DFT results

We ran r2SCAN+rVV10 on the orthorhombic PtGe$_{2}$(010)/tetragonal BaSrTi$_{2}$O$_{6}$(110) [perovskite (100)] interface (remark: this method failed a lab check: work of separation) and found that its ideal work of separation is 1.12 J/m^2.
We ran r2SCAN+rVV10 on Cmcm YGe(001) on Fm-3m Cs2PtCl6(100) (remark: this method failed a lab check: work of separation) and found that its ideal work of separation is 0.44 J/m^2.
When Immm Ti3B4(001) on Pm-3m PrB6(111) is calculated with r2SCAN+rVV10, the ideal work of separation is 2.53 J/m^2, the d$_{min}$ (film–substrate) is 1.90 Å and the contact potential difference is -0.301 eV.
When P-4m2 AlInAs2(100) [zincblende (110)] on Fddd Ag2SeO4(011) is calculated with r2SCAN+rVV10, the ideal work of separation is 1.45 J/m^2, the d$_{min}$ (film–substrate) is 1.81 Å and the dipole-induced potential shift at the interface is 0.31 eV.
When the Ni(111)/LaInO$_{3}$(001) interface is calculated with r2SCAN+rVV10 (remark: this method failed a lab check: a work of adhesion's change between two substrates), the ideal work of separation is 1.84 J/m^2, the metal–substrate work of adhesion W$_{a}$ (not exceeding 2σ_metal) is 1.84 J/m^2 and the Young–Dupré contact angle is 105 deg.
When Pnma PtGe(101) on I-42m Cu2CdSnTe4(101) is calculated with r2SCAN+rVV10 (remark: this method failed a lab check: work of separation), the ideal work of separation is 1.46 J/m^2.
We ran r2SCAN+rVV10 on the hexagonal Tl(0001)/cubic TiC(100) interface and found that its ideal work of separation is 1.21 J/m^2, its d$_{min}$ (film–substrate) is 2.53 Å and its contact potential difference is -0.989 eV.
When the tetragonal CoSn$_{2}$(110)/tetragonal MgSb$_{2}$O$_{6}$(101) interface is calculated with r2SCAN+rVV10 (remark: this method failed a lab check: work of separation), the ideal work of separation is 1.42 J/m^2.
We ran r2SCAN+rVV10 on the cubic LaRh$_{2}$(111)/cubic InSb(111)A interface (remark: this method failed a lab check: work of separation) and found that its ideal work of separation is 2.59 J/m^2.
When the hexagonal YCu$_{5}$(10$\bar{1}$0)/orthorhombic NiSi(111) interface is calculated with r2SCAN+rVV10, the ideal work of separation is 3.28 J/m^2, the d$_{min}$ (film–substrate) is 2.33 Å and the contact potential difference is -1.30 eV.
We ran r2SCAN+rVV10 on Fm-3m PbSe(110) on Pm-3m LaAlO3(110) and found that its ideal work of separation is 0.585 J/m^2, its d$_{min}$ (film–substrate) is 2.43 Å and its dipole-induced potential shift at the interface is -0.180 eV.
When the hexagonal LaCu$_{2}$(0001)/W(110) [Im$\bar{3}$m] interface is calculated with r2SCAN+rVV10, the ideal work of separation is 3.98 J/m^2, the d$_{min}$ (film–substrate) is 2.52 Å and the contact potential difference is -0.64 eV.
We ran r2SCAN+rVV10 on the cubic TiN(100)/orthorhombic Rb$_{2}$S$_{5}$(001) interface (remark: this method failed a lab check: work of separation) and found that its ideal work of separation is 1.14 J/m^2.
We ran r2SCAN+rVV10 on Fm-3m Co2FeAl(110) on Pm-3m TiRe(110) and found that its ideal work of separation is 4.99 J/m^2, its d$_{min}$ (film–substrate) is 2.50 Å and its contact potential difference is 0.13 eV.
When the tetragonal TiH$_{2}$(101)/TiSi$_{2}$(001) [Fddd] interface is calculated with r2SCAN+rVV10, the ideal work of separation is 2.61 J/m^2, the d$_{min}$ (film–substrate) is 1.90 Å and the contact potential difference is 0.400 eV.
We ran r2SCAN+rVV10 on R-3m KLuS2(0001) on Pnnm Bi2O2S(021) and found that its ideal work of separation is 0.719 J/m^2, its d$_{min}$ (film–substrate) is 2.60 Å and its dipole-induced potential shift at the interface is -2.42 eV.
When the tetragonal TaMoN(001)/orthorhombic TiGe$_{2}$(111) interface is calculated with r2SCAN+rVV10, the ideal work of separation is 1.43 J/m^2, the d$_{min}$ (film–substrate) is 2.65 Å and the contact potential difference is -1.77 eV.
When the cubic Mo(111)/trigonal HfSe$_{2}$(0001) interface is calculated with r2SCAN+rVV10 (remark: this method failed a lab check: work of separation), the ideal work of separation is 1.39 J/m^2.
We ran r2SCAN+rVV10 on Imm2 Cu2SnTe3(101) on P-3m1 Ge2As2Te5(0001) (remark: this method failed a lab check: work of separation) and found that its ideal work of separation is 0.477 J/m^2.
When the rhombohedral Y$_{2}$C(10$\bar{1}$4)/tetragonal BiOI(001) interface is calculated with r2SCAN+rVV10 (remark: this method failed a lab check: work of separation), the ideal work of separation is 0.896 J/m^2.
We ran r2SCAN+rVV10 on Cu3Au(111) on Al-ended V2AlC(0001) (211 MAX structure) and found that its ideal work of separation is 3.16 J/m^2, its metal–substrate work of adhesion W$_{a}$ (not exceeding 2σ_metal) is 3.16 J/m^2, its Young–Dupré contact angle is 20 deg and its interfacial separation is 2.17 Å.
When the orthorhombic NiSi(001)/cubic LaMg(110) interface is calculated with r2SCAN+rVV10, the ideal work of separation is 2.87 J/m^2, the d$_{min}$ (film–substrate) is 2.64 Å and the contact potential difference is 1.27 eV.
When the Au(111)/BeO(11$\bar{2}$0) interface is calculated with r2SCAN+rVV10 (remark: this method failed a lab check: a work of adhesion's change between two substrates), the ideal work of separation is 0.49 J/m^2, the metal–substrate work of adhesion W$_{a}$ (not exceeding 2σ_metal) is 0.49 J/m^2 and the Young–Dupré contact angle is 127 deg.
When the cubic CdF$_{2}$(110)/orthorhombic CdP$_{2}$(100) interface is calculated with r2SCAN+rVV10, the ideal work of separation is 0.95 J/m^2, the d$_{min}$ (film–substrate) is 2.31 Å and the dipole-induced potential shift at the interface is -0.21 eV.
We ran r2SCAN+rVV10 on Pbcn W2C(111) on Im-3m W(110) and found that its ideal work of separation is 5.21 J/m^2, its d$_{min}$ (film–substrate) is 2.21 Å and its contact potential difference is -0.59 eV.
We ran r2SCAN+rVV10 on the cubic Ag(110)/orthorhombic BaZnF$_{4}$(010) interface (remark: this method failed a lab check: work of separation) and found that its ideal work of separation is 0.515 J/m^2.
When the tetragonal Mo$_{5}$Si$_{3}$(100)/cubic TiC(100) interface is calculated with r2SCAN+rVV10, the ideal work of separation is 3.11 J/m^2, the d$_{min}$ (film–substrate) is 2.12 Å and the contact potential difference is -0.33 eV.
When the cubic SiGe(110)/cubic ZnAl$_{2}$O$_{4}$(110) interface is calculated with r2SCAN+rVV10, the ideal work of separation is 1.59 J/m^2, the d$_{min}$ (film–substrate) is 1.74 Å and the dipole-induced potential shift at the interface is 0.66 eV.
We ran r2SCAN+rVV10 on the cubic TiN(100)/cubic NaBr(100) interface, lattice match 2 (remark: this method failed a lab check: work of separation) and found that its ideal work of separation is 0.353 J/m^2.
We ran r2SCAN+rVV10 on the tetragonal ZrO$_{2}$(100)/cubic Lu$_{2}$O$_{3}$(110) interface and found that its ideal work of separation is 3.37 J/m^2, its d$_{min}$ (film–substrate) is 2.09 Å and its dipole-induced potential shift at the interface is 0.56 eV.
We ran r2SCAN+rVV10 on the cubic TbMg(110)/orthorhombic Ni$_{3}$B(011) interface and found that its ideal work of separation is 4.08 J/m^2, its d$_{min}$ (film–substrate) is 2.45 Å and its contact potential difference is -1.14 eV.
When the hexagonal GaS(0001)/rhombohedral GeSb$_{2}$Te$_{4}$(0001) interface is calculated with r2SCAN+rVV10, the ideal work of separation is 0.215 J/m^2, the d$_{min}$ (film–substrate) is 3.68 Å and the dipole-induced potential shift at the interface is 0.00303 eV.